DFT results

Within HSE06+BSE, beta-N4Si3 (at p = 9 GPa) is found to have a binding energy of the first direct exciton of 0.433 eV and an index of refraction at 589 nm (excitons included) of 2.041. Experimentally, N4Si3 (β, P63/m) at ambient pressure has a refractive index of 2.05 (at 589 nm, in the basal plane). Experimentally, N4Si3 (γ, spinel, Fd-3m) at ambient pressure has an exciton binding energy of 0.65 eV (approximate).